SG4 predicts that B₂C₂Ca (I4/mcm, #140) has a volume of the unit cell (Z = 4) of 206.3 Å³.
PET-OMAD-S (machine-learned potential) gives Ge₂HfSe₈Zr (I-4, #82) a volume of the unit cell of 534.4 Å³ and a number of atoms in the cell of 24.
r2SCAN+rVV10 gives MnOCl2 (Immm) a volume of the unit cell (8 atoms) of 135.8 Å³ and a volume per atom of 16.97 Å³.
hybrid DFT (HSE06) gives F₃₀H₂₄Mg₉N₆Rb₃RuTl (P1, #1) a volume of the unit cell (74 atoms) of 684.5 Å³ and a volume per atom of 9.250 Å³.
DFT (r2SCAN) gives Ni2MnSi (Fm-3m) a volume of the unit cell (16 atoms) of 181.6 Å³.
MS2 gives β-brass (CuZn) (Pm-3m) a volume of the unit cell of 24.42 Å³ and a number of formula units Z of 1.
DFT (PBE) predicts that CCo₆Cr₆ (Fd-3m, #227) has a volume of the unit cell of 1104 Å³, a number of formula units Z of 8 and a volume per atom of 10.62 Å³.
DFT (r2SCAN) predicts that spinel magnesium cobaltite has a volume of the unit cell (Z = 8) of 527.5 Å³.